r²SCAN run on SrMgIn3 (space group I-4m2) finished: number of electrons in occupied 5s states per In atom = 1.2, normalized first moment of the occupied In 5s projected density of states about EF = -6.08 eV, number of electrons in occupied 5p states per In atom = 2.7, normalized first moment of the occupied In 5p projected density of states about EF = -2.58 eV
r2SCAN+U run on Ba2ZrWO6 (space group I4/mmm) finished: number of electrons in occupied 5p states per Ba atom = 5.9, occupied Ba 5p band centre relative to the VBM = -12.63 eV, number of electrons in occupied 4d states per Zr atom = 1.9, occupied Zr 4d band centre relative to the VBM = -4.88 eV, number of electrons in occupied 5d states per W atom = 3.5, occupied W 5d band centre relative to the VBM = -4.04 eV
r²SCAN run on TiNb3Ga2N2 (space group P3m1) finished: number of electrons in occupied 3d states per Ti atom = 2.7, normalized first moment of the occupied Ti 3d projected density of states about EF = -2.88 eV, number of electrons in occupied 4d states per Nb atom = 3.9, normalized first moment of the occupied Nb 4d projected density of states about EF = -3.13 eV, number of electrons in occupied 4s states per Ga atom = 1.1, normalized first moment of the occupied Ga 4s projected density of states about EF = -6.69 eV
r²SCAN run on LaAg4ZnAl2 (space group R-3m) finished: number of electrons in occupied 3d states per Zn atom = 10, normalized first moment of the occupied Zn 3d projected density of states about EF = -7.89 eV, number of electrons in occupied 3p states per Al atom = 2.7, normalized first moment of the occupied Al 3p projected density of states about EF = -2.72 eV
r²SCAN run on CaIrPtGe2 (space group P4/nmm) finished: number of electrons in occupied 4p states per Ge atom = 3.0, normalized first moment of the occupied Ge 4p projected density of states about EF = -4.06 eV
r²SCAN run on Ti2NbGa2 (space group P4/mbm) finished: number of electrons in occupied 4p states per Ga atom = 2.5, normalized first moment of the occupied Ga 4p projected density of states about EF = -2.47 eV
r2SCAN+rVV10 run on Rb3LaU2S6 (space group C2/m) finished: number of electrons in occupied 5f states per U atom = 3.1, occupied U 5f band centre relative to the VBM = -0.45 eV, number of electrons in occupied 3p states per S atom = 4.8, occupied S 3p band centre relative to the VBM = -3.73 eV
r²SCAN run on Sc4AuPSe2 (space group P2/m) finished: number of electrons in occupied 3d states per Sc atom = 1.9, normalized first moment of the occupied Sc 3d projected density of states about EF = -2.75 eV, number of electrons in occupied 5d states per Au atom = 9.6, normalized first moment of the occupied Au 5d projected density of states about EF = -5.45 eV, number of electrons in occupied 3p states per P atom = 4.1, normalized first moment of the occupied P 3p projected density of states about EF = -3.30 eV
r²SCAN run on CeCuSn (space group P63/mmc) finished: number of electrons in occupied 5d states per Ce atom = 2.0, normalized first moment of the occupied Ce 5d projected density of states about EF = -2.30 eV, number of electrons in occupied 4f states per Ce atom = 1.2, normalized first moment of the occupied Ce 4f projected density of states about EF = -0.36 eV, number of electrons in occupied 3d states per Cu atom = 9.7, normalized first moment of the occupied Cu 3d projected density of states about EF = -3.06 eV
r²SCAN run on Sr2PtIrO6 (space group C2/m) finished: number of electrons in occupied 5d states per Pt atom = 8.2, occupied Pt 5d band centre relative to the VBM = -2.82 eV, number of electrons in occupied 5d states per Ir atom = 6.2, occupied Ir 5d band centre relative to the VBM = -5.08 eV, number of electrons in occupied 2p states per O atom = 5.0, occupied O 2p band centre relative to the VBM = -3.79 eV
r²SCAN run on La4Co2Ni5 (space group P2/m) finished: number of electrons in occupied 5d states per La atom = 2.4, normalized first moment of the occupied La 5d projected density of states about EF = -2.38 eV, number of electrons in occupied 4f states per La atom = 0.2, normalized first moment of the occupied La 4f projected density of states about EF = -1.65 eV, number of electrons in occupied 3d states per Co atom = 7.8, normalized first moment of the occupied Co 3d projected density of states about EF = -2.23 eV
r²SCAN run on La8Zn2Al (space group C2/m) finished: number of electrons in occupied 5d states per La atom = 2.4, normalized first moment of the occupied La 5d projected density of states about EF = -1.07 eV, number of electrons in occupied 4f states per La atom = 0.1, normalized first moment of the occupied La 4f projected density of states about EF = -0.71 eV, number of electrons in occupied 3d states per Zn atom = 9.9, normalized first moment of the occupied Zn 3d projected density of states about EF = -7.16 eV
r²SCAN run on Mg2Ni3As (space group P63/mmc) finished: number of electrons in occupied 3d states per Ni atom = 8.9, normalized first moment of the occupied Ni 3d projected density of states about EF = -1.99 eV, number of electrons in occupied 4s states per As atom = 1.7, normalized first moment of the occupied As 4s projected density of states about EF = -12.32 eV, number of electrons in occupied 4p states per As atom = 4.2, normalized first moment of the occupied As 4p projected density of states about EF = -5.04 eV
r2SCAN+rVV10 run on BaPbMgBr6 (space group P-31c) finished: number of electrons in occupied 5p states per Ba atom = 6.0, occupied Ba 5p band centre relative to the VBM = -11.63 eV, number of electrons in occupied 6s states per Pb atom = 2.0, occupied Pb 6s band centre relative to the VBM = -6.09 eV, number of electrons in occupied 6p states per Pb atom = 1.4, number of electrons in occupied 4p states per Br atom = 5.6
r²SCAN run on Ba3La4O9 (space group R3) finished: number of electrons in occupied 5p states per Ba atom = 5.9, occupied Ba 5p band centre relative to the VBM = -11.07 eV, number of electrons in occupied 5d states per La atom = 1.3, occupied La 5d band centre relative to the VBM = -1.72 eV, number of electrons in occupied 4f states per La atom = 0.2, occupied La 4f band centre relative to the VBM = -0.92 eV
r2SCAN+U run on GaCrNbO6 (space group P42nm) finished: number of electrons in occupied 4s states per Ga atom = 0.5, occupied Ga 4s band centre relative to the VBM = -6.45 eV, number of electrons in occupied 4p states per Ga atom = 0.7, occupied Ga 4p band centre relative to the VBM = -4.56 eV, number of electrons in occupied 3d states per Cr atom = 3.9, occupied Cr 3d band centre relative to the VBM = -3.12 eV
r²SCAN run on CaLa4Sn15 (space group P4/mmm) finished: number of electrons in occupied 5p states per Sn atom = 2.5, normalized first moment of the occupied Sn 5p projected density of states about EF = -2.80 eV
r2SCAN+U run on BiMg2MnO6 (space group R3) finished: number of electrons in occupied 6s states per Bi atom = 1.5, occupied Bi 6s band centre relative to the VBM = -8.94 eV, number of electrons in occupied 6p states per Bi atom = 1.2, occupied Bi 6p band centre relative to the VBM = -4.98 eV, number of electrons in occupied 3d states per Mn atom = 4.8, occupied Mn 3d band centre relative to the VBM = -4.58 eV
r2SCAN+rVV10 run on C18H22N2O10 (space group P-1) finished: number of electrons in occupied 2p states per C atom = 2.6, occupied C 2p band centre relative to the VBM = -5.08 eV, number of electrons in occupied 1s states per H atom = 0.5, occupied H 1s band centre relative to the VBM = -6.80 eV, number of electrons in occupied 2p states per O atom = 4.7, occupied O 2p band centre relative to the VBM = -4.30 eV
r2SCAN+rVV10 run on LaCu2Sb2O4S2 (space group I4/mmm) finished: number of electrons in occupied 5d states per La atom = 1.1, normalized first moment of the occupied La 5d projected density of states about EF = -4.75 eV, number of electrons in occupied 4f states per La atom = 0.2, normalized first moment of the occupied La 4f projected density of states about EF = -3.44 eV, number of electrons in occupied 3d states per Cu atom = 9.6, normalized first moment of the occupied Cu 3d projected density of states about EF = -2.38 eV
r2SCAN+rVV10 run on CsHg2AlS4 (space group I222) finished: number of electrons in occupied 5p states per Cs atom = 6.0, occupied Cs 5p band centre relative to the VBM = -6.79 eV, number of electrons in occupied 5d states per Hg atom = 9.9, occupied Hg 5d band centre relative to the VBM = -6.24 eV, number of electrons in occupied 3p states per Al atom = 1.7, number of electrons in occupied 3p states per S atom = 4.9
r2SCAN+U run on A-site-ordered perovskite YCu3Mn4O12 (space group Im-3) finished: number of electrons in occupied 2p states per O atom = 5.0, normalized first moment of the occupied O 2p projected density of states about EF = -4.26 eV
r²SCAN run on TiNiCuGa (space group F-43m) finished: number of electrons in occupied 4s states per Ga atom = 1.2, normalized first moment of the occupied Ga 4s projected density of states about EF = -7.60 eV, number of electrons in occupied 4p states per Ga atom = 2.9, normalized first moment of the occupied Ga 4p projected density of states about EF = -3.54 eV
r²SCAN run on norsethite barium magnesium carbonate (space group R-3m) finished: number of electrons in occupied 5p states per Ba atom = 6.0, occupied Ba 5p band centre relative to the VBM = -11.02 eV, number of electrons in occupied 2p states per C atom = 1.4, occupied C 2p band centre relative to the VBM = -6.33 eV, number of electrons in occupied 2p states per O atom = 4.9, occupied O 2p band centre relative to the VBM = -3.49 eV